First-principles data

| compound | space group | method | remark | result |
|---|---|---|---|---|
| hexagonal YMnO3 | P63cm | DFT (PBEsol) | the magnetic order is undecided | magnetic moment per formula unit 0.00 μB |
| ZrN2 | I4/mcm | DFT (r2SCAN) | - | magnetic moment 0.00 μB/formula unit |
| Mg2TeSe | P-6m2 | DFT (r2SCAN) | - | total magnetic moment 0.00 μB/formula unit |
| Cr2Ru2O11 | Pmmn | r²SCAN+U+rVV10 | - | total spin moment per formula unit 0.00 μB |
| Li2MgF4 | P4122 | DFT (r2SCAN) | - | net moment per formula unit 0.00 μB |
| CsGe3VO9 | P-6c2 | DFT (r2SCAN) | - | magnetic moment 0.00 μB/formula unit |
| NbTi2VS8 | P2/m | DFT (PBE) | another spin order may be lower | magnetic moment 1.30 μB/formula unit |
| TiNF | Pmmn | r²SCAN+D4 | - | total magnetic moment per formula unit 0.00 μB |
| La6AlCrO2 | Fm-3m | MS0 | another spin order may be lower | total spin moment 3.83 μB per formula unit |
| Co3Ni5 | Cmmm | optB88-vdW | - | net moment 7.96 μB/formula unit |
| BaSrS4 | P4/nbm | r²SCAN+rVV10 | - | total magnetic moment per formula unit 0.00 μB |
| Mg4Co2TiO8 | I4/mmm | r²SCAN+U | - | total magnetic moment 0.00 μB/formula unit |
| LaZn9Al2 | I41/amd | DFT (r2SCAN) | - | magnetic moment per formula unit 0.00 μB |
| CaCu5-type LaNi5 | - | DFT (PBEsol) | - | net magnetic moment 1.24 μB per formula unit |
| PdCu4Al2 | C2/m | DFT (r2SCAN) | - | net magnetic moment 0.00 μB per formula unit |
| Mg3Hg12WS16 | I-43m | r²SCAN+rVV10 | the magnetic order is undecided | magnetic moment 0.90 μB/formula unit |
| CoPdNi | P3m1 | DFT (PBE) | another spin order may be lower | magnetic moment 2.80 μB/formula unit |
| Ta2N3 | Ia-3 | DFT (r2SCAN) | the magnetic order is undecided | total magnetic moment per formula unit 0.28 Bohr magnetons |
| Na2S5 | Pnma | r²SCAN+rVV10 | - | magnetic moment 0.00 μB per formula unit |
| IrCo | Pm-3m | DFT (PBEsol) | not the ground state | net magnetic moment 1.60 μB/formula unit |
| Cd2MnS3 | P63mc | PBEsol+SOC | not the ground state | total spin moment per formula unit 5.00 μB |
| KCuO2 | Cmcm | DFT (r2SCAN) | - | total magnetic moment 0.00 μB per formula unit |
| Ta2MoVS8 | Pmm2 | r²SCAN+D3(BJ) | another spin order may be lower | total spin moment 1.96 μB per formula unit |
| YBC | C2/m | DFT (r2SCAN) | - | total spin moment per formula unit 0.00 μB |